crystal  symmetry  system  method  remark  result
BaSr$_{2}$FeO$_{5}$(013) surface  Immm  terminated by half a layer of FeO, with O beneath  r2SCAN  -  on-site magnetic moment μ of the outermost Fe atoms 3.60 μB
K$_{2}$PrSmS$_{4}$  P2/m  -  r2SCAN+rVV10  -  volume 27 Å³/atom
BaLaPtTe3  Cmcm  -  r2SCAN+rVV10  -  R at λ = 450 nm 38 %; R at λ = 550 nm 31 %; R at λ = 633 nm 27 %; R at λ = 650 nm 26 %
monoclinic aluminum niobate  -  missing O atom, site 4i at 0.37 0 0.81  r2SCAN with HSE06 band edges  -  unpaired-spin count for q = +2 0.00; unpaired-spin count for q = +1 1
NbIr  P4/mmm  +2% uniaxial strain along [001]  PBEsol+DMFT  -  maximum long-time d-shell magnetic moment in the paramagnetic phase 0.112 μB; largest equal-time local magnetic moment of any d shell 1.713 μB; quasiparticle mass enhancement 1.065
Lu$_{2}$Ta$_{2}$O$_{7}$  Fd$\bar{3}$m  hole transport  HSE06+SOC  -  peak relaxation-time-normalized power factor at 300 K 3.3 ×10¹⁰ W/(m K² s); peak relaxation-time-normalized power factor at 600 K 6.2 ×10¹⁰ W/(m K² s); peak relaxation-time-normalized power factor at 900 K 9.4 ×10¹⁰ W/(m K² s)
Ba$_{3}$Sc$_{2}$Bi$_{4}$  C2/m  -  r2SCAN+rVV10  -  mean net atomic charge of Ba from Bader analysis 1.30 e; mean net atomic charge of Sc from Bader analysis 1.48 e; mean net atomic charge of Bi from Bader analysis -1.71 e
Hf$_{2}$ZrPt$_{4}$Sb$_{4}$  I$\bar{4}$2m  electrons as charge carriers  r2SCAN+SOC  The undoped crystal's own electrons and holes change the coefficient by 10 μV/K or more up to 10¹⁸ per cm³ at 900 K, and the second set's often at heavier doping and lower temperature too. Those values hang on the gap, and on giving electrons and holes the same relaxation time. HSE06 gives these bands a gap of 1.33 eV  peak relaxation-time-normalized power factor at 300 K 17 ×10¹⁰ W/(m K² s); peak relaxation-time-normalized power factor at 600 K 46 ×10¹⁰ W/(m K² s); peak relaxation-time-normalized power factor at 900 K 69 ×10¹⁰ W/(m K² s)